| crystal | symmetry | method | result | measured |
|---|---|---|---|---|
| AuNiTaTi | P4mm | r²SCAN | modulus of rigidity (G) 81.2 GPa; E 213 GPa; transverse contraction ratio 0.31; mass per unit volume 13 g/cc; bulk modulus −V(∂P/∂V) 189 GPa; A^U 0.56 | - |
| Tm(HCO2)3 (thulium(III) formate) | R3m | r²SCAN | modulus of rigidity (G) 41.0 GPa; E 108 GPa; transverse contraction ratio 0.32; mass per unit volume 4.26 g/cc; bulk modulus −V(∂P/∂V) 97.9 GPa; A^U 0.27 | - |
| Ba3Ni6V2O8(AsO4)4 | P1 | r2SCAN+U | modulus of rigidity (G) 45.1 GPa; E 112 GPa; transverse contraction ratio 0.24; mass per unit volume 5.14 g/cc; bulk modulus −V(∂P/∂V) 58.0 GPa; A^U 1.3 | - |
| In2Zr | I4_1/amd | r²SCAN | modulus of rigidity (G) 50 GPa; E 128 GPa | - |
| Zr2SbS | R3m | r²SCAN | modulus of rigidity (G) 63.3 GPa; E 161 GPa; transverse contraction ratio 0.27; mass per unit volume 6.68 g/cc; bulk modulus −V(∂P/∂V) 118 GPa; A^U 0.54 | - |
| MgP4 | P21/c | r²SCAN | modulus of rigidity (G) 41.8 GPa; E 103 GPa; transverse contraction ratio 0.23; mass per unit volume 2.49 g/cc; bulk modulus −V(∂P/∂V) 62.8 GPa; A^U 0.30 | density = 2.56 g/cm³ (CdP4 type, powder, directly measured density) |
| AlGaMgTe2Se2 | C2 | r2SCAN+rVV10 | modulus of rigidity (G) 19.3 GPa; E 49.1 GPa; transverse contraction ratio 0.28; mass per unit volume 4.44 g/cc; bulk modulus −V(∂P/∂V) 36.3 GPa; A^U 1.3 | - |
| BaMg6Au4 | P-6m2 | r²SCAN | modulus of rigidity (G) 22.4 GPa; E 59.9 GPa; transverse contraction ratio 0.34; mass per unit volume 7.47 g/cc; bulk modulus −V(∂P/∂V) 62.0 GPa; A^U 0.15 | - |
| Hf2TiS6 | C2/m | r2SCAN+rVV10 | modulus of rigidity (G) 27.7 GPa; E 67.3 GPa; transverse contraction ratio 0.22; mass per unit volume 5.15 g/cc; bulk modulus −V(∂P/∂V) 30.3 GPa; A^U 5.3 | - |
| Cu2CdSi3Se8 | C2 | r²SCAN | modulus of rigidity (G) 21 GPa; E 52 GPa | - |
| Na2NiO2 | Cmc21 | r2SCAN+U | modulus of rigidity (G) 31.5 GPa; E 83.9 GPa; transverse contraction ratio 0.33; mass per unit volume 3.91 g/cc; bulk modulus −V(∂P/∂V) 79.5 GPa; A^U 6.8 | - |
| Rh3Er2Si | R-3m | r²SCAN | modulus of rigidity (G) 62.2 GPa; E 165 GPa; transverse contraction ratio 0.33; mass per unit volume 11.1 g/cc; bulk modulus −V(∂P/∂V) 160 GPa; A^U 1.3 | - |
| ThRh2Si2 | I4/mmm | r²SCAN | modulus of rigidity (G) 96.8 GPa; E 246 GPa; transverse contraction ratio 0.27; mass per unit volume 9.62 g/cc; bulk modulus −V(∂P/∂V) 177 GPa; A^U 0.30 | - |
| Rb2Fe(SO4)2·6H2O | P21/c | r2SCAN+U | modulus of rigidity (G) 9.6 GPa; E 25.6 GPa; transverse contraction ratio 0.34; mass per unit volume 2.54 g/cc; bulk modulus −V(∂P/∂V) 25.8 GPa; A^U 0.69 | density = 2.516 g/cm³ |
| AlAg4Ca5 | P4/mmm | r²SCAN | modulus of rigidity (G) 19.6 GPa; E 50.7 GPa; transverse contraction ratio 0.29; mass per unit volume 4.35 g/cc; bulk modulus −V(∂P/∂V) 40.4 GPa; A^U 0.39 | - |
| Zr2ZnBaN4 | Cmcm | r²SCAN | modulus of rigidity (G) 83.1 GPa; E 213 GPa; transverse contraction ratio 0.28; mass per unit volume 6.59 g/cc; bulk modulus −V(∂P/∂V) 162 GPa; A^U 1.3 | - |
| Na2Ti6O13 (disodium hexatitanate) | C2/m | r2SCAN+rVV10 | modulus of rigidity (G) 42 GPa; E 114 GPa | - |
| Sr2MnSnO6 | P4/mmm | r2SCAN+U | modulus of rigidity (G) 110 GPa; E 273 GPa; transverse contraction ratio 0.24; mass per unit volume 6.04 g/cc; bulk modulus −V(∂P/∂V) 173 GPa; A^U 0.02 | - |
| NbTa2Zr6C2N7 | R3m | r²SCAN | modulus of rigidity (G) 179 GPa; E 443 GPa | - |
| Sc3O2Se2 | C2/m | r²SCAN | modulus of rigidity (G) 51.9 GPa; E 132 GPa; transverse contraction ratio 0.27; mass per unit volume 4.51 g/cc; bulk modulus −V(∂P/∂V) 96.3 GPa; A^U 0.85 | - |
| Ga2Co3Gd | P6/mmm | r²SCAN | modulus of rigidity (G) 49 GPa | - |
| TcNb5O15 | Cc | r²SCAN | modulus of rigidity (G) 66 GPa; E 167 GPa | - |
| GaCo5Mn6 | P3m1 | r²SCAN | modulus of rigidity (G) 100 GPa; E 248 GPa | - |
| BeAl2SiN4 | I-42m | r²SCAN | modulus of rigidity (G) 149 GPa; E 365 GPa; transverse contraction ratio 0.22; mass per unit volume 3.25 g/cc; bulk modulus −V(∂P/∂V) 219 GPa; A^U 0.86 | - |